{"formula": "Ni3B", "sg": "Pnma", "xc": "optB88-vdW", "cell volume (Z = 4) [Å³]": 151.7}